We ran PBE+U on the lithium iron tin oxide LiFeSnO4 (space group Imma) and found that its unit cell volume (28 atoms) is 332.9 Å³.